1. BaCu₂O₄ (Pnma): r2SCAN+rVV10 K_0 62 GPa
2. PbPdPt₂O₆ (Cmmm): GGA-PBEsol K_0 195 GPa
3. Zr₄In₂GaN₂ (P3m1): r²SCAN K_0 129 GPa
4. MgInBi2 (P4/mmm): r2SCAN+rVV10 K_0 44 GPa
5. ordered Ga₂SnTe₀.₅S₀.₅ (I4̄): PET-MAD-S 1.6 (machine-learned potential) K_0 42 GPa
6. TaMo₂ (P3̄m1): r²SCAN K_0 251 GPa
7. SrCu₃O₄ (Pm3̄n): r²SCAN K_0 155 GPa
8. CaY2Pt9 (R-3m): r²SCAN K_0 181 GPa
9. NiPt₂ (P3̄m1): r²SCAN K_0 232 GPa
10. Mg₄RuPtGe₂ (P6̄m2): r²SCAN K_0 99 GPa
11. Ca2NiGa3 (P63/mmc): r²SCAN K_0 68 GPa
12. LaPtGe2 (Cmcm): SevenNet-l3i5 (machine-learned potential) K_0 90 GPa